DFT results

The (100) surface of MgCdTe2 (P-4m2) (ending in half a plane of CdTe over MgTe, from the bulk band edges) was studied in r²SCAN+rVV10, where its CBM depth below vacuum equals 3.91 eV. A sheet of Ga<sub>5</sub>InSe<sub>3</sub>Te<sub>3</sub> (No. 8) (1 layer) was studied in HSE06+D3 (remark: doubtful), where its CBM depth below vacuum equals 3.28 eV. The (110) surface of V2SiO4 (Pnma) (ending in 2 O over SiO, from the bulk band edges) was studied in r²SCAN+U, where its CBM depth below vacuum equals 2.63 eV. The (010) surface plane of Cd<sub>4</sub>SSe<sub>3</sub> (No. 12) (7.9 Å film) was studied in DFT-LDA, where its CBM depth below vacuum equals 5.23 eV. Within r2SCAN meta-GGA, the (101) surface plane of dicalcium cuprate (No. 71) (outermost layer Ca, subsurface O, from the bulk band edges) is found to have a CBM depth below vacuum of 0.84 eV. The (110) surface plane of AuGeP<sub>2</sub> (No. 122) (7.8 Å film) was studied in optB88-vdW, where its CBM depth below vacuum equals 5.22 eV. Within r2SCAN meta-GGA, the (0001) surface of SrSnSi3O9 (P-6c2) (ending in half a plane of SrSn over 3 O, from the bulk band edges) is found to have a CBM depth below vacuum of 2.08 eV. The (001) surface plane of Tutton salt K<sub>2</sub>Ni(SO<sub>4</sub>)<sub>2</sub>·6H<sub>2</sub>O (outermost layer H, subsurface half a plane of H, OH, 2 O, KH and SO<sub>2</sub>H, from the bulk band edges) was studied in r²SCAN+U, where its CBM depth below vacuum equals 1.63 eV. The (10-1) surface plane of C<sub>3</sub>H<sub>6</sub>N<sub>7</sub>NaO<sub>2</sub> (No. 15) (outermost layer half a plane of Na, subsurface N, from the bulk band edges) was studied in r²SCAN+rVV10, where its CBM depth below vacuum equals 1.98 eV. Within r2SCAN meta-GGA, the (10-2) surface plane of AgF<sub>5</sub>Sn (No. 15) (outermost layer F, subsurface AgSnF<sub>3</sub>, from the bulk band edges) is found to have a CBM depth below vacuum of 4.88 eV. Within HISS, the (010) surface of Sc2InN3 (C2/c) (14.4 Å film) is found to have a CBM depth below vacuum of 3.14 eV. The (021) surface plane of CsO<sub>6</sub>UV (No. 14) (outermost layer O (out of CsUV<sub>2</sub>O<sub>9</sub>), subsurface CsUV<sub>2</sub>O<sub>8</sub> (out of CsUV<sub>2</sub>O<sub>9</sub>) and O, from the bulk band edges) was studied in r2SCAN meta-GGA, where its CBM depth below vacuum equals 4.34 eV. Within HSE06 hybrid DFT, the (11-20) surface plane of MgPb<sub>2</sub>SSe<sub>2</sub> (No. 156) (6.1 Å film) is found to have a CBM depth below vacuum of 3.61 eV. The (100) surface of LaCuZr2N4 (Cmcm) (ending in LaCuZr2N4 over LaCuZr2N4, from the bulk band edges) was studied in HSE06 hybrid DFT, where its CBM depth below vacuum equals 2.82 eV. Within r2SCAN meta-GGA, the (100) surface plane of F<sub>6</sub>InTa (No. 225) (outermost layer F, subsurface InTaF<sub>4</sub>, from the bulk band edges) is found to have a CBM depth below vacuum of 3.17 eV. Within r2SCAN meta-GGA, the (102) surface plane of AgBaFS (No. 129) (outermost layer AgF, subsurface BaS, from the bulk band edges) is found to have a CBM depth below vacuum of 2.37 eV.